Calculated properties

DFT-PBEsol run on Au1 Co1 (P4/mmm) (remark: another spin order may be lower) finished: magnetic moment = 1.72 μB/formula unit
r2SCAN+rVV10 run on Ge1 Mn6 Po4 (P4/n) finished: net magnetic moment = 0.00 μB per formula unit
DFT-r2SCAN run on Al1 Fe4 Ge1 (F-43m) finished: total spin moment = 10.3 μB/formula unit
DFT-r2SCAN run on Co3 H6 Rb1 (C2/m) (remark: the magnetic order is undecided) finished: magnetic moment per formula unit = 4.0 μB
HSEsol run on Eu1 N2 Si1 (P3m1) (remark: another spin order may be lower) finished: magnetic moment per formula unit = 7.00 μB
r2SCAN+rVV10 run on N4 Sc5 (R-3m) finished: net moment = 0.00 μB/formula unit
r2SCAN-L run on Ir1 O6 Rh1 Sr1 (P312) (remark: other calculations of this phase find no net moment) finished: total spin moment = 2.03 μB/formula unit
DFT-r2SCAN run on N40 Si29 Sn1 (Pm) finished: magnetic moment = 0.00 μB/formula unit
r2SCAN+D4 run on LiGaCl4 (P21/c) finished: net magnetic moment per f.u. = 0.00 μB
DFT-r2SCAN run on Mg6 Nb1 Pb3 V2 (C2/m) (remark: another spin order may be lower) finished: net magnetic moment = 3.75 μB per formula unit
DFT-r2SCAN run on Ir1 Sn1 Ti6 (Amm2) finished: magnetic moment = 0.00 μB per formula unit
r2SCAN+rVV10 run on F6 Rb2 Ti1 (P-3m1) finished: magnetic moment = 0.00 μB per formula unit